Computed values

Calculations on amorphous HfSiO4 with a crystalline HfC overlayer with r2SCAN (remark: a learned potential made the glass; this method failed its lab check) yield an effective work function of 4.546 eV.

Calculations on TaLaO4 (I41/a, no. 88) with r2SCAN yield a frequency ω of the strongest infrared-active mode of 648 cm^-1, an integrated IR intensity (strongest peak) of 2780 km/mol, a total infrared intensity of 5728 km/mol and a highest polar longitudinal optical phonon frequency of 806 cm^-1.

Calculations on La6AsSe2S3 (C2/m) with r²SCAN+rVV10 yield a shear modulus G of 42.6 GPa, a Young's modulus of elasticity of 109 GPa, a Poisson ratio (ν) of 0.28, a density of 5.99 g/cm3, an incompressibility K of 80.5 GPa and a universal anisotropy of 2.1.

With r2SCAN, we obtain for the (10-10) surface of Zn2SrBaO2Se2 (P3m1, no. 156) (terminated by half a plane of Zn2O2 over SrSe, from the bulk band edges) a surface electron affinity of 2.4 eV.

With r2SCAN, we obtain for AuTi4SiN2 (P-6m2, no. 187) a R(450 nm) of 53 %, a R(550 nm) of 55 %, a R(633 nm) of 51 % and a R(650 nm) of 53 %.

Calculations on Cd_Nb in fergusonite NbLaO4 (1 in every 4 substituted) with r2SCAN yield a net magnetic moment of the simulation cell (spin only) of 3 Bohr magnetons and a maximum atom-resolved spin moment of 0.392 Bohr magnetons.

With r²SCAN+rVV10, we obtain for VU2Tl3Se6 (C2/m, no. 12) an energy above hull (E_hull) of 23 meV atom⁻¹, a crystal binding energy relative to isolated atoms of 4.43 eV/atom, a density of 8.03 g/cm3 and a formation energy with SOC of -1.034 eV/atom.

With r²SCAN+rVV10, we obtain for the (101) surface of Rb5GeP3 (Pnma, no. 62) (terminated by RbP over 2 Rb, from the bulk band edges) a surface electron affinity of 1.7 eV.

Calculations on Ga2NiCl8 (C2/c, no. 15) (for T = 300 K) with r²SCAN+U+rVV10 yield a 100 × F_cubic/F_harmonic at classical thermal displacements of 20, a percentage contribution of four-phonon processes to the scattering of heat-carrying phonons of 16 and a percentage of lattice thermal conductivity from wave-like tunnelling of 16.

Calculations on the (10-10) surface of Nb2Cs3Br9 (P63/mmc, no. 194) (terminated by Br over half a plane of Cs and 4 Br) with r²SCAN+rVV10 yield an outward relaxation of surface Br atoms relative to the slab center of 0.00 angstrom.

With r²SCAN+D3(BJ), we obtain for Ti3S2Se2Te2 (P3m1) a density of 5.047 g/cm3, an avg. NN distance rNN of 2.535 angstrom, an a of 3.560 angstrom, a cell length c of 18.61 angstrom and an avg. NN distance at the Ti site (6 neighbors) of 2.579 angstrom.

Calculations on Re2P (Pnma) with r2SCAN yield an elastic constant C11 of 676 GPa, an elastic constant C12 of 212 GPa, an elastic constant C13 of 204 GPa, an elastic constant C22 of 525 GPa, an elastic constant C23 of 159 GPa and an elastic constant C33 of 528 GPa.

Calculations on Y3Pd2Au3 (P4/mmm) with r2SCAN yield a shear modulus G of 34 GPa and a Young's modulus of elasticity of 91 GPa.

With r2SCAN, we obtain for NbTi5N6 (C2/m, no. 12) a Vzz at the Nb nucleus of -0.18 ×10²¹ V/m², an EFG asymmetry (Nb) of 0.31, a magnitude of e²qQ/h at the Nb site of 1.38 MHz and a highest nuclear quadrupole resonance frequency of niobium of 0.228 MHz.

Calculations on Nd4Na5Si4O16F (I-4, no. 82) (for T = 300 K) with r2SCAN yield a 100 × F_cubic/F_harmonic at classical thermal displacements of 15, a percentage contribution of four-phonon processes to the scattering of heat-carrying phonons of 24 and a percentage of lattice thermal conductivity from wave-like tunnelling of 54.

With strained cells' stresses (r²SCAN), we obtain for GaTlTe2 (I4/mcm, no. 140) a longitudinal elastic modulus (AMSET input) of 44 GPa.

Calculations on InAl4P4As (Imm2) with r2SCAN yield an isotropic aggregate VS of 3.794 km s⁻¹ and an elastic-constant Debye temperature TD of 449.2 K.

Calculations on Sc6AgGa5 (Cmmm) with r2SCAN yield a DOS at the Fermi level of 0.52 per eV per atom.

With r2SCAN, we obtain for CuPt5Mg2B2 (P4/mbm, no. 127) an orbital-resolved DOS at EF for Pt 5d (eV⁻¹ per Pt atom) of 0.14, an orbital-resolved DOS at EF for Cu 3d (eV⁻¹ per Cu atom) of 0.047 and an orbital-resolved DOS at EF for B 2p (eV⁻¹ per B atom) of 0.15.

Calculations on SrAl4O7 (C2/c) with r2SCAN yield a highest polar longitudinal optical phonon frequency of 1016 cm^-1.

Calculations on NbSr2N3 (C2/c, no. 15) with r2SCAN yield a mean phonon frequency ⟨ω⟩ for Sr atoms of 129 cm^-1, a mean phonon frequency ⟨ω⟩ for Nb atoms of 271 cm^-1 and a mean phonon frequency ⟨ω⟩ for N atoms of 434 cm^-1.

Calculations on FeMnH2 (P4/mmm, no. 123) with PBEsol yield a shear modulus G of 196 GPa and a Young's modulus of elasticity of 464 GPa.

With r²SCAN+rVV10 and r²SCAN, we obtain for GaSiAsTe (P3m1, no. 156) a peak electromechanical coupling k² of the shear thickness mode of 0.7 %, a max. e31,f (clamped film) of 0.15 C/m2 and a maximum energy harvesting figure of merit of 0.2 GPa.

With r²SCAN+rVV10, we obtain for Th2RhI2 (C2/m, no. 12) a computed energy gap including spin-orbit interaction of 0.00 eV.

With r2SCAN, we obtain for CoSbS (Pbca, no. 61) a one-dimensional rms displacement of Co atoms at 0 K of 0.037 angstrom, a one-dimensional rms displacement of Sb atoms at 0 K of 0.032 angstrom and a one-dimensional rms displacement of S atoms at 0 K of 0.044 angstrom.

With r2SCAN, we obtain for Ga5PdCa2 (Cmcm, no. 63) a ΔHf of -0.6 eV/atom.

With AM05, we obtain for Sb substituting for Si in orthorhombic Ba2SiO4 (Pnma) (1 in 4) a net magnetic moment of the simulation cell (spin only) of 1 Bohr magnetons and a maximum atom-resolved spin moment of 0.298 Bohr magnetons.

Calculations on Se_P in CaSrP2 (P-62m, no. 189) (4h (1/3, 2/3, z) site with z = 0.31) with r²SCAN+rVV10 with HSE06 band edges yield a 0–0 transition energy for electron capture starting from charge state 0 of 0.67 eV, an E_rel (e⁻ capture at q = 0) of 0.58 eV, an average phonon energy ⟨ħω⟩ for electron trapping at a defect of charge 0 of 29 meV, a lower bound on the HR factor for electron capture at charge 0 of 20.1 and a classical energy barrier to non-radiative electron capture by the defect in charge state 0 of 0.00 eV.

With r²SCAN+rVV10, we obtain for IrInCoS4 (P21/m, no. 11) a net spin moment of 0.0 Bohr magnetons per atom.

Calculations on Ir(111)/single-layer GaS with r²SCAN+rVV10 with HSE06 band edges (remark: this method failed a lab check: a barrier's change between two contacts, against spectra) yield a Schottky barrier to the conduction band of 0.942 eV and a Schottky barrier to the valence band of 2.33 eV.

Calculations on C6H13Cl2CoN5O4 (P-1, no. 2) with r²SCAN+rVV10 yield a Vzz at the Co nucleus of 10.1 ×10²¹ V/m², an EFG asymmetry (Co) of 0.70, a magnitude of e²qQ/h at the Co site of 103 MHz and a highest nuclear quadrupole resonance frequency of cobalt of 20.8 MHz.

With HSE06, we obtain for n-type carriers in Bi2ErO4Br (P4/mmm, no. 123) a Seebeck coefficient at 600 K and a carrier concentration of 1e+18 cm⁻³ of -418 uV/K, a Seebeck coefficient at 600 K and a carrier concentration of 1e+19 cm⁻³ of -226 uV/K and a Seebeck coefficient at 600 K and a carrier concentration of 1e+20 cm⁻³ of -78 uV/K.